First-principles data

[PBEsol] KAuCl4 (P21/c): cell volume (24 atoms) = 669.3 Å³
[r2SCAN] LaTeF (P63/mmc): unit cell volume = 146.0 Å³, number of atoms in the cell = 6
[MACE-MPA-0 (machine-learned potential)] NbAs (R3m, no. 160): volume of the conventional unit cell (hexagonal axes, 12 atoms) = 212.9 Å³
[vdW-DF3-opt2] Ba(IO3)2·H2O (C2/c): volume of the conventional unit cell = 699.8 Å³, number of formula units Z = 4
[HSE06] Ba2LaNbO6 (C2/m, no. 12): volume of the unit cell (Z = 2) = 320.9 Å³
[WC] HfWRu2 (Pmmm, no. 47): unit-cell volume (Z = 1) = 62.98 Å³, volume per atom = 15.74 Å³
[r²SCAN+rVV10] Zr2BCl2 (P-3m1): cell volume V = 96.25 Å³, number of atoms in the cell = 5
[B3LYP] KVI3 (P63/mmc, no. 194) (remark: not the ground state): unit cell volume = 422.5 Å³, number of formula units Z = 2
[PBEsol] Al (I4/mmm, no. 139): cell volume V = 32.43 Å³, number of atoms in the cell = 2
[r2SCAN] Mg14GaSn (Amm2, no. 38): volume of the conventional unit cell = 708.5 Å³, number of atoms in the cell = 32
[rev-vdW-DF2] V2WMoO8 (P-6m2, no. 187): volume of the conventional unit cell = 132.0 Å³, number of formula units Z = 1
[PBEsol] CaMoB4 (P6/mmm, no. 191): conventional cell volume = 59.10 Å³, number of atoms in the cell = 6, volume per atom = 9.849 Å³
[r²SCAN+U] CsBiCuF6 (P1, no. 1): unit cell volume (9 atoms) = 175.7 Å³
[r2SCAN] Ti2ON (P4/mmm, no. 123): unit cell volume (4 atoms) = 38.20 Å³, volume per atom = 9.550 Å³
[HSE06] TiIr (P4/mmm): cell volume (Z = 1) = 29.49 Å³
[revTPSS] HT-LiCoO2: unit cell volume (hexagonal axes) = 95.86 Å³, number of formula units Z = 3, volume per atom = 7.988 Å³